PBEsol+DMFT run on Ti6Bi2N, (0001) film, about 14 Å thick (on the ordered crystal's own axes), with As for the outermost Bi finished: Sommerfeld constant = 45.603 mJ/(mol K²)
r²SCAN run on B13 C2 [No. 166] finished: vibrational entropy S_vib at T = 50 K = 0 J/(mol K), vibrational entropy S_vib at T = 100 K = 6 J/(mol K), vibrational entropy S_vib at T = 200 K = 38 J/(mol K), vibrational entropy S_vib at T = 298 K = 88 J/(mol K), vibrational entropy S_vib at T = 600 K = 255 J/(mol K), vibrational entropy S_vib at T = 1000 K = 418 J/(mol K)
PBEsol+DMFT run on O8 Sb1 Ti3 Zn2 [No. 166] finished: Sommerfeld constant = 22.33 mJ/(mol K²)
r²SCAN+U run on Magnéli phase V3O5 [No. 13] finished: constant-volume heat capacity (Cv, 50 K) = 8.8 J/(mol K), constant-volume heat capacity (Cv, 100 K) = 43.2 J/(mol K), constant-volume heat capacity (Cv, 200 K) = 110.4 J/(mol K), constant-volume heat capacity (Cv, 298 K) = 147.2 J/(mol K), constant-volume heat capacity (Cv, 600 K) = 184.0 J/(mol K), constant-volume heat capacity (Cv, 1000 K) = 193.6 J/(mol K)